Simulation summary

SevenNet-0 (machine-learned potential) run on Ba2 O3 Sr1 (space group Immm, no. 71), +3% uniaxial strain along [010] finished: strain energy = 4.380 meV per atom, uniaxial normal stress (compression negative) = 2.172 GPa
HSE06 hybrid DFT run on cubic calcium fluoride, Ca vacancy defect complexed with a La-on-Ca substitution (v(Ca)–La(Ca)) (remark: the host may rearrange around La_Ca–v_Ca(+2); a lower state of La_Ca–v_Ca(+2) may be missing; the host may rearrange around v_Ca(+1); a lower state of v_Ca(+1) may be missing) finished: binding energy of the complex (La(Ca) (q = +1) + v(Ca) (q = +1) ⇌ (La(Ca)–v(Ca)) (q = +2), > 0 is attractive) = -0.09 eV